First-principles data

formula, symmetry, system, functional, remark, result, measured
ordered GaP0.125As0.75Sb0.125, Pmm2, +1% biaxial strain in the (001) plane, HSE06@PBE, -, calculated smallest direct gap 0.984 eV, -
BaRuO2N, P4/mmm, -, r²SCAN+rVV10, -, formation energy -1.43 eV per atom, -
Rb2CsScF6, I4/m, -1.2% biaxial strain in the (110) plane, DFT (PBEsol), doubtful, hole mass (harmonic mean over directions) 3.506 m_e, -
Sc4Re5Al3, P-6m2, -, DFT (r2SCAN), the magnetic order is undecided, magnetic moment 0.09 μB per atom, -
Ac4NiMn3O12, P4/m, -, r²SCAN+U, -, density 8.89 g/cm³; energy above competing phases -1 meV/atom; states at Fermi level 0.06 per eV per atom, -
Na2Ir3CuB4, C2, -, DFT (PBE), -, density 8.57 g/cm³; energy above competing phases 8 meV/atom; cohesive energy 5.47 eV/atom; states at Fermi level 0.15 per eV per atom, -
zinc-blende BeTe, -, "+3.6% biaxial strain in the (110) plane, other dimensions held", HSEsol, -, calculated smallest direct gap 3.810 eV, unstrained BeTe (F-43m): smallest direct gap 4.2 eV
Rb3WO4F, I4/mcm, -, DFT (r2SCAN), -, electronic permittivity by r2SCAN 2.49, -
TaTi3Zn2Si2, Fmm2, -, MACE-MPA-0 (machine-learned potential), -, formation energy -0.37 eV per atom, -
cubic Na2S, -, -1% biaxial strain in the (001) plane, PBEsol on HSE06 bands with spin–orbit coupling, -, "electron mobility at 300 K (mean over directions) 88.40 cm²/(V s); electron mobility at 300 K (in the strained plane, on average) 88.06 cm²/(V s); electron mobility at 300 K (normal to the strained plane) 89.08 cm²/(V s)", -
ordered ZnS0.6Se0.4, R3m, -2% uniaxial strain along [1-100], DFT (PBE), -, calculated smallest direct gap 1.259 eV, -
ordered Ta0.5Nb0.5Ru, P4/mmm, -, DFT (PBE), -, volume 16.1 Å³ per atom, -
SrPd, Cmcm, -, vdW-DF2, -, calculated band gap 0.00 eV, -
FeVO(PO4), C2/c, -, r²SCAN+U, -, spin polarisation of a current along its best direction 0.0 %; largest altermagnetic splitting 0.00 eV; mean altermagnetic splitting 0.000 eV; lead of the best altermagnetic order over the best other -7.9 meV per magnetic atom, -
BaO, R3m, -, DFT (r2SCAN), -, formation energy -2.73 eV per atom, "BaO (cubic, Fm-3m): formation enthalpy -548.1 kJ/mol (298 K)"
β-LuAlB4, -, -, DFT (PBE), -, density 6.90 g/cm³; energy above competing phases -37 meV/atom; cohesive energy 5.91 eV/atom; states at Fermi level 0.12 per eV per atom, -
IrAl3, P63/mmc, "-4.5% biaxial strain in the (0001) plane, other dimensions held", optB88-vdW, -, density of states within about 0.2 eV of the Fermi level 0.225 states/eV per atom, -
breithauptite (NiSb), P63/mmc, -, PET-OMAD-S (machine-learned potential), -, shear modulus (Hill average) 53.09 GPa; Young's modulus (Hill average) 137.8 GPa; elastic constant C11 174.6 GPa; elastic constant C12 74.87 GPa; elastic constant C13 87.90 GPa; elastic constant C33 173.8 GPa, -
BaLaZn2Sn2, P-3m1, -, DFT (r2SCAN), -, calculated band gap 0.00 eV, -
SrCd2Si2, P-3m1, -, PET-OMAD-S (machine-learned potential), -, formation energy -0.03 eV per atom, -
PbSb2O6-type CaSb2O6, P-31m, -, GW (G0W0 from PBE), -, calculated band gap 4.87 eV, band gap 3.6 eV (layered structure)
ordered Mg0.5Zn0.5O, R-3m, -, rigid-ion Morse (force field), -, lowest optical phonon at the zone centre (negative if imaginary) 195.9 cm⁻¹, -
Y2ThRh9H3, P-3m1, -, DFT (r2SCAN), -, phonon-limited resistivity at 300 K along the best direction in r2SCAN 22.29 μΩ cm; ratio of the highest to the lowest resistivity by direction in r2SCAN 1.26; phonon-limited resistivity at 77 K by Ziman's formula in r2SCAN 3.40 μΩ cm; rise of the phonon-limited resistivity with temperature at 300 K in r2SCAN 0.382 % per K; Drude lifetime of the electrons at 300 K in r2SCAN 7.8 fs; plasma energy in r2SCAN 5.12 eV, -
ordered InSe0.5S0.5, P-3m1, -, HSEsol, -, calculated band gap 1.29 eV, -
Co2Cu, R-3m, "double counting: fixed, kelvin: 600", PBEsol+DMFT at 600 K with a fixed double counting, -, "magnetic ions' share of the states at the poorer edge of the gap by DMFT, taken as 0 if there is no gap or a wide band sets it 0.0 %", -
NaVO3, C2/m, -, DFT (r2SCAN), -, density 2.65 g/cm³; cohesive energy 5.32 eV/atom, "NaVO3 (β, metamunirite, Pnma): density 2.92 g/cm³ (calculated from unit cell, X-ray)"
BiSbTe3, R3m, "2D slab, 1 layer", PET-OMat-S+D3(BJ) (machine-learned potential), -, cleavage energy 0.39 J/m², -
Ti4In2CO, P-3m1, -0.5% biaxial strain in the (0001) plane, DFT (LDA), -, density of states within about 0.2 eV of the Fermi level 0.532 states/eV per atom, -
K2CaH2Br2, P4/mmm, -, AM05+U, doubtful, hole mass (harmonic mean over directions) 2.020 m_e, -
alpha-Sn, Fd-3m, -, DFT (PBEsol), -, Vickers hardness (empirical estimate) 3.226 GPa; longitudinal speed of sound in a polycrystal 3.518 km/s; transverse speed of sound in a polycrystal 1.947 km/s; elastic Debye temperature 197.5 K, "Debye temperature 210 K (gray); Sn (I41/amd): longitudinal speed of sound 3380 m/s, or 3.38 km/s (293 K), transverse speed of sound 1.67 km/s (298 K); Sn (body-centred tetragonal, I41/amd): Knoop hardness 7 kgf/mm²"
BaPdBr6, R-3, -, DFT (r2SCAN), -, calculated least direct gap 1.12 eV, -
PdI3Cl, Cc, -, r²SCAN+rVV10, -, volume 31.2 Å³ per atom, -